Within r2SCAN+U, Ag3F8Na3Ni (space group R-3m) is found to have a total magnetic moment per atom of 0.13 μB per atom.
BiLiSe2 (space group Fd-3m) was studied in r2SCAN, where its total magnetic moment per atom equals 0.00 μB per atom.
Within r2SCAN, a (100) film of CaFe2SiP (about 8 Å thick) is found to have a total magnetic moment per atom of 0.91 μB per atom.
Within r2SCAN, FePt2Zr5 (space group Pbam) is found to have a total magnetic moment per atom of 0.00 μB per atom.
Within r2SCAN, CdZnGe2P4 (space group I-4) is found to have a total magnetic moment per atom of 0.00 μB per atom.
Within r2SCAN, Ba2F2Se3V (space group Pnma) is found to have a total magnetic moment per atom of 0.12 μB per atom.
MgN4Zr3 (space group Pm-3m) was studied in r2SCAN, where its total magnetic moment per atom equals 0.00 μB per atom.
Within r2SCAN, Mg5HfPt6 (space group Cmmm) is found to have a total magnetic moment per atom of 0.00 μB per atom.